formula & space group & system & theory & result & experiment \\
\hline
BaFe(PO4)(OH) & P2_12_12_1 & - & DFT-HSE06 & largest unsigned sphere-projected magnetic moment among iron sites 3.36 Bohr magnetons & - \\
Sr2MnHfO6 (strontium manganese hafnium oxide) & P4/mmm & - & r2SCAN+U & absolute local spin moment on Mn including SOC 2.57 Bohr magnetons & - \\
MnFeCo3Ni3 intermetallic & Pmmm & Mg_Mn center, 1 in 4 & DFT-r2SCAN & substitutional energy 0.86 eV & - \\
3R graphite (C) & - & -2.4% biaxial strain in the (0001) plane, other dimensions held & GFN1-xTB (tight binding) & calculated band gap Eg 0.00 eV & unstrained C (diamond, Fd-3m): band gap = 5.3 eV (300 K) \\
HoYO2Te & P21/m & - & DFT-r2SCAN & mean net atomic charge of Ho from Bader analysis 2.08 e; mean net atomic charge of Y from Bader analysis 2.13 e; mean net atomic charge of O from Bader analysis -1.43 e; mean net atomic charge of Te from Bader analysis -1.36 e & - \\
TiZn2Sn intermetallic & P4/mmm & - & DFT-r2SCAN & intensity reflection coefficient at 450 nm 49 %; intensity reflection coefficient at 550 nm 49 %; intensity reflection coefficient at 633 nm 51 %; intensity reflection coefficient at 650 nm 51 % & - \\
CuGa2Te3I & Cm & - & r2SCAN+rVV10 & mean net atomic charge of Cu from Bader analysis 0.24 e; mean net atomic charge of Ga from Bader analysis 0.72 e; mean net atomic charge of Te from Bader analysis -0.43 e; mean net atomic charge of I from Bader analysis -0.38 e & - \\
Ba2PdPtGa6 & R-3m & - & DFT-r2SCAN & intraband plasma frequency 2.39 eV; root mean square (RMS) electron velocity on the Fermi surface 4.65 ×10⁵ m/s; ρ·λ 44.6 ×10⁻¹⁶ Ω m²; smallest principal plasma frequency 2.35 eV; largest principal plasma frequency 2.46 eV; ρλ product along the best axis 43.0 ×10⁻¹⁶ Ω m² & - \\